Y3Al5S12 (yttrium aluminum sulfide) (#230) was studied in r2SCAN, where its V/N equals 21 Å3/atom.